At the r2SCAN+rVV10 level, K2AgNbS4 (potassium silver niobium sulfide) in #70 shows a 3p orbital population per K atom (occupied states) of 6.0, a VBM-referenced center of mass of the occupied K 3p partial DOS of -13.90 eV, a 4d orbital population per Ag atom (occupied states) of 9.7, a VBM-referenced center of mass of the occupied Ag 4d partial DOS of -4.06 eV, a 4d orbital population per Nb atom (occupied states) of 4.0 and a 3p orbital population per S atom (occupied states) of 4.7. At the DFT (PBEsol) level, BaNiF6 (barium hexafluoronickelate(IV)) in #166 shows a formation energy of -2.48 eV atom⁻¹. According to hybrid DFT (HSE06), the Mg-Al compound MgAl in #47 has an electronic DOS in a window of about ±0.4 eV centered on the Fermi energy of 0.336 states/eV per atom. According to r2SCAN + spin-orbit coupling, Ag2CdSiTe2Se2 in #5 (remark: The undoped crystal's own electrons and holes change the coefficient by 10 μV/K or more up to 10¹⁹ per cm³ at 900 K, and the second set's often at heavier doping and lower temperature too. Those values hang on the gap, and on giving electrons and holes the same relaxation time. r2SCAN usually makes a gap too narrow. HSE06 gives these bands a gap of 1.18 eV) has an undoped electrical conductivity over relaxation time along the best-conducting direction at 600 K of 0.0033 ×10¹⁸ per Ω m s, an undoped electrical conductivity over relaxation time along the best-conducting direction at 900 K of 0.073 ×10¹⁸ per Ω m s, a second-largest eigenvalue of the σ/τ tensor at zero doping and 600 K of 0.0032 ×10¹⁸ per Ω m s, a second-largest eigenvalue of the σ/τ tensor at zero doping and 900 K of 0.070 ×10¹⁸ per Ω m s, an undoped conductivity-to-relaxation-time ratio in the third most conductive principal direction at 600 K of 0.0027 ×10¹⁸ per Ω m s and an undoped conductivity-to-relaxation-time ratio in the third most conductive principal direction at 900 K of 0.060 ×10¹⁸ per Ω m s. According to DFT (r2SCAN), Ca2MgAu3Al4 in P-4m2 has a mean atoms-in-molecules (AIM) charge on Ca of 1.41 e, a mean atoms-in-molecules (AIM) charge on Mg of 1.46 e, a mean atoms-in-molecules (AIM) charge on Au of -2.79 e and a mean atoms-in-molecules (AIM) charge on Al of 1.02 e. At the DFT (r2SCAN) level, TlCuHfSe3 (thallium copper hafnium selenide) in #63 shows a Tl-site Vzz of -4.08 ×10²¹ V/m², a η of the EFG at Tl of 0.13, a Cu-site Vzz of 0.77 ×10²¹ V/m², a η of the EFG at Cu of 0.44, an abs(CQ) for Cu of 4.11 MHz and a highest-frequency Cu NQR line of 2.12 MHz. At the DFT (r2SCAN) level, the La-Au-Ga compound La3Au4Ga7 in #12 shows a NN Au–Ga separation of 2.57 Å, a NN La–Ga separation of 3.16 Å and a NN La–Au separation of 3.19 Å. According to hybrid DFT (HSE06), O 1s in perovskite lanthanum yttrium oxide has an electron binding energy with the valence band edge Ev taken as zero of 525.84 eV.